1. rhombohedral AgHf$_{2}$(PO$_{4}$)$_{3}$ (R$\bar{3}$c): DFT (r2SCAN) mean Bader basin volume (Ag) 22.6 Å³, mean Bader basin volume (Hf) 9.8 Å³, mean Bader basin volume (P) 2.8 Å³, mean Bader basin volume (O) 16.5 Å³